Computed values

compound; space group; method; result
MnAsSe4; C2/m; r2SCAN+rVV10; "unit cell volume 266.8 Å³; number of atoms in the cell 12; volume per atom 22.23 Å³"
scheelite-type sodium pertechnetate; -; r2SCAN+rVV10; "cell volume 317.3 Å³; number of atoms in the cell 24"
CaTi4N5; R-3m; r²SCAN; "unit cell volume (hexagonal axes) 306.6 Å³; number of atoms in the cell 30; volume per atom 10.22 Å³"
Sn2IrO6; Pmn21; r2SCAN+rVV10; "volume of the conventional unit cell 207.5 Å³; number of formula units Z 2"
La4Se3S; Pm-3m; r²SCAN; cell volume V (8 atoms) 222.1 Å³
RuSTe; Cm; SevenNet-l3i5 (machine-learned potential); "conventional cell volume 372.8 Å³; number of formula units Z 6"
HfZrTi2O8; I-4m2; MACE-MPA-0 (machine-learned potential); "conventional cell volume 301.0 Å³; number of formula units Z 2"
nine-layer rhombohedral barium ruthenate; -; SevenNet-l3i5 (machine-learned potential); cell volume V (hexagonal axes, Z = 9) 645.4 Å³